CoPdBr4 (C2/c); r2SCAN+U+rVV10; magnetic moment per atom: 0.00 Bohr magnetons per atom
B2 cobalt aluminide (No. 221); r2SCAN; magnetic moment per atom: 0.00 Bohr magnetons per atom
Ru3Ge (Fm-3m); WC; magnetic moment per atom: 0.38 Bohr magnetons per atom
orthorhombic CuSi2P3 (No. 36); HSEsol; magnetic moment per atom: 0.00 Bohr magnetons per atom